crystal; symmetry; case; functional; remark; result
half-Heusler HfIrBi (100); -; -; r²SCAN+rVV10; -; work function 3.8 eV
NaCdSbS₃; C2/c, monoclinic; -; r²SCAN shifted to the HSE06 gap; -; "refractive index at long wavelengths 2.56; electronic permittivity 6.55; refractive index at 589 nm 2.80; birefringence at long wavelengths 0.110; birefringence at 589 nm 0.145; onset of direct absorption at 1 per μm 2.68 eV"
rubidium uranium neptunium selenide (Rb₃UNp₂Se₆); C2/m, monoclinic; -; r²SCAN+rVV10; -; "electron density of states mass 0.68 m_e; effective density of conduction states at 300 K 1.4e+19 per cm³; distance to the next conduction band of its spin 0.23 eV; distance to the conduction bottom of the other spin 0.49 eV; hole mass 2.0 m_e; hole density of states mass 1.8 m_e"
CdS(110) (F4̄3m)/ZnTiO₃(101̄4) (R3̄) heterojunction; -; -; r²SCAN+rVV10 with HSE06 band edges; -; "valence offset (film less substrate) 1.39 eV; conduction offset (film less substrate) -1.26 eV"
lanthanum magnesium titanium oxide (La₂MgTiO₆); P2₁/c, monoclinic; T = 300 K; r2SCAN meta-GGA; -; "lattice thermal conductivity within one 100 nm grain (a) 2.9 W/(m K); lattice thermal conductivity within one 100 nm grain (b) 2.5 W/(m K); lattice thermal conductivity within one 100 nm grain (c) 2.9 W/(m K)"
wurtz-kesterite Li₂ZnSnSe₄; -; substitutional copper impurity at the zinc site, at the defect's most favorable μ limit; r²SCAN with HSE06 band edges; -; formation energy with Fermi level in mid gap 0.28 eV
GaPOS₃; P1, triclinic; -; r2SCAN meta-GGA; -; energy of formation -0.9 eV/atom
Rh-Pd compound Rh₂Pd₁₃; P1̄, triclinic; (010) surface, 11.6 Å thick; r2SCAN meta-GGA; doubtful; largest spin moment on one atom 1.496 μB
Ca₂BiO₂(AsO₄); Cmc2₁, orthorhombic; T = 300 K; r2SCAN meta-GGA; -; "median speed (heat carriers along the best direction) 2.0 km/s; median lifetime (heat carriers along the best direction) 7.1 ps"
Cu₂CdGeSe₂S₂; C2, monoclinic; substitutional phosphorus impurity at the sulfur site; r²SCAN, against HSE06's band edges; -; "defect's acceptor level, above the valence-band top 0.08 eV; defect's deepest level, from the nearer band edge 0.08 eV"
AgInSeTe; R3m, rhombohedral; -; MS-PBEl; doubtful: it includes the strain energy of another functional's geometry; energy of formation -0.3 eV/atom
Cs2OsBr2F4; Fmmm; -; r²SCAN+rVV10; -; "hole mass (along a) 2.0 m_e; hole mass (along c) 3.1 m_e"
ZrNCl/MoSi₂N₄ heterobilayer; -; -; r²SCAN+rVV10 with HSE06 band edges; -; electron barrier from the lower sheet into the upper -0.978 eV
cobalt rhodium telluride (CoRh₂Te₂); Ibam, orthorhombic; -; r2SCAN meta-GGA; -; "field gradient Vzz (Co) 5.40 ×10²¹ V/m²; field gradient's asymmetry (Co) 0.65; quadrupole coupling size (Co) 54.9 MHz; highest NQR line (Co) 11.2 MHz; field gradient Vzz (Rh) 5.90 ×10²¹ V/m²; field gradient's asymmetry (Rh) 0.43"
RbAgMnBr6; P312; -; r²SCAN+U+rVV10; -; "site moments (Ag) -0.44 μB; site moments (Mn) 4.44 μB; site moments (Br) -0.17 μB"
Y(TeO₃)F; P2₁/m, monoclinic; -; r2SCAN meta-GGA; -; "energy above hull 26 meV/atom; cohesive energy 5.29 eV/atom; density 4.45 g/cm³; formation energy with spin-orbit coupling -2.654 eV/atom"
lanthanum palladium germanide (La₂Pd₂Ge); Immm, orthorhombic; -; r2SCAN meta-GGA; -; "interband ε2 (3 eV) 10; interband ε2 (5 eV) 9.7"
monoclinic UFeGe; -; -; r2SCAN meta-GGA; -; largest spin moment within a sphere 2.29 μB
gold gallium sulfide (AuGaS₂); Cc, monoclinic; excess electron self-trapped as a small polaron; r2SCAN meta-GGA; no self-trapped carrier was found; trapping energy 0.00 eV
ZnSe(110) (F4̄3m) grown on BaCu₄S₃(011) (Cmcm); -; -; r²SCAN+rVV10; -; "work of separation 0.584 J/m²; shortest distance across 2.30 Å; interface dipole 0.118 eV"
Sr-Ca-Pd-Zn compound SrCaPdZn; R3m, rhombohedral; -; r²SCAN+rVV10; -; resistivity times mean free path along worst axis 19.8 ×10⁻¹⁶ Ω m²
strontium cadmium phosphide (Sr₂CdP₂); Cmc2₁, orthorhombic; -; optB88-vdW; -; calculated smallest direct gap 0.873 eV
copper vanadium oxide (Cu₃VO₄); I4̄2m, tetragonal; mobile holes (h⁺); HSE06 + SOC; -; "highest power factor over relaxation time (300 K) 19 ×10¹⁰ W/(m K² s); highest power factor over relaxation time (600 K) 29 ×10¹⁰ W/(m K² s); highest power factor over relaxation time (900 K) 29 ×10¹⁰ W/(m K² s)"
lanthanum tin sulfide (La₃SnS₂); Immm, orthorhombic; -; r²SCAN+rVV10; -; "interband ε2 (3 eV) 6.6; interband ε2 (5 eV) 5.5"